Simulation summary

formula & space group & functional & result \\
\hline
Cu₄Au₃Ga₄ & P1 & r2SCAN & cell volume V 165.0 Å³; number of atoms in the cell 11 \\
CaCuP & P6₃/mmc & HSEsol & cell volume V 108.0 Å³; number of formula units Z 2 \\
Na8AmSi6O18 & R-3m & r2SCAN & cell volume V (hexagonal axes) 1248 Å³; number of formula units Z 3; volume per atom 12.61 Å³ \\
CuZnScSe3 & Cm & HISS & cell volume V 288.2 Å³; number of formula units Z 2 \\